formula	space group	method	result
Ni2RhPt8	P-1	r2SCAN	mean Ni Bader volume 10.1 Å³; mean Rh Bader volume 13.6 Å³; mean Pt Bader volume 15.8 Å³
Hf3CoPd2Al3	P-62m	r2SCAN	mean Hf Bader volume 14.2 Å³; mean Co Bader volume 25.0 Å³; mean Pd Bader volume 25.8 Å³; mean Al Bader volume 10.1 Å³
UY2Cs3Se6	C2/m	r2SCAN+rVV10	mean Cs Bader volume 37.2 Å³; mean Y Bader volume 15.6 Å³; mean U Bader volume 22.9 Å³; mean Se Bader volume 37.9 Å³
Y3MgIn4Te8	R-3m	r2SCAN+rVV10	mean Y Bader volume 16.6 Å³; mean Mg Bader volume 7.2 Å³; mean In Bader volume 27.4 Å³; mean Te Bader volume 42.9 Å³
InPd2Y2	C2/c	r2SCAN	mean Y Bader volume 16.6 Å³; mean Pd Bader volume 25.2 Å³; mean In Bader volume 26.5 Å³
RuPr2NaO6	P21/c	r2SCAN	mean Na Bader volume 7.0 Å³; mean Pr Bader volume 17.0 Å³; mean Ru Bader volume 9.6 Å³; mean O Bader volume 13.4 Å³
Ga6Ni4Ca	P-6m2	r2SCAN	mean Ca Bader volume 13.4 Å³; mean Ni Bader volume 14.4 Å³; mean Ga Bader volume 15.1 Å³
SnAg2F8	C2/m	r2SCAN	mean Ag Bader volume 15.3 Å³; mean Sn Bader volume 9.3 Å³; mean F Bader volume 14.3 Å³
FeCo2Rh9	P4/mmm	r2SCAN	mean Fe Bader volume 9.9 Å³; mean Co Bader volume 10.1 Å³; mean Rh Bader volume 14.5 Å³
Al2MoO10Se2	Pnma	r2SCAN	mean Al Bader volume 3.2 Å³; mean Mo Bader volume 9.7 Å³; mean Se Bader volume 14.8 Å³; mean O Bader volume 14.1 Å³
C8H16N2NiS2	C2/c	r2SCAN+rVV10	mean N Bader volume 7.9 Å³; mean H Bader volume 6.0 Å³; mean Ni Bader volume 14.3 Å³; mean C Bader volume 7.9 Å³; mean S Bader volume 28.1 Å³
RhPt2Te6	C2/m	r2SCAN+rVV10	mean Pt Bader volume 20.5 Å³; mean Rh Bader volume 17.6 Å³; mean Te Bader volume 30.4 Å³
Mn3Na6Br14	P3	r2SCAN+U+rVV10	mean Na Bader volume 9.6 Å³; mean Mn Bader volume 13.3 Å³; mean Br Bader volume 41.0 Å³
Li2Au5Cd	I4/mmm	r2SCAN	mean Li Bader volume 3.4 Å³; mean Au Bader volume 21.9 Å³; mean Cd Bader volume 17.7 Å³
AcK2SbTe4	P2/m	r2SCAN+rVV10	mean K Bader volume 23.0 Å³; mean Ac Bader volume 27.4 Å³; mean Sb Bader volume 26.4 Å³; mean Te Bader volume 51.4 Å³
AuPd4Sc5	P4/mmm	r2SCAN	mean Sc Bader volume 10.9 Å³; mean Pd Bader volume 25.0 Å³; mean Au Bader volume 27.1 Å³